Simulation summary

Compound, Symmetry, Theory, Mean atomic volume [Å^3/atom]
orthorhombic K₂SnCl₂F₂, Pnma, r2SCAN+rVV10, 24